TaNiCuAl (space group F-43m) / WC / density of states within about 0.2 eV of the Fermi energy 0.476 states/eV per atom / Fermi-surface average of vF 4.416 10⁵ m/s / Hill-averaged shear modulus GH 60.90 GPa / aggregate Young's modulus Y (VRH) 165.5 GPa / elastic stiffness c11 234.1 GPa / elastic stiffness c12 176.0 GPa
Co2VGeSi2 (space group #123) / DFT (r2SCAN) / density of states within about 0.2 eV of the Fermi energy 0.456 states/eV per atom / spin polarization around the Fermi energy -8.92 % / maximum atom-resolved spin moment 0.538 Bohr magnetons
TiNb2Al (space group #131), fixed TiNb2Sn cell / DFT (LDA) / density of states within about 0.2 eV of the Fermi energy 1.518 states/eV per atom
BaAuZnIn (space group #160) / BLYP / density of states within about 0.2 eV of the Fermi energy 0.839 states/eV per atom / Fermi-surface average of vF 3.827 10⁵ m/s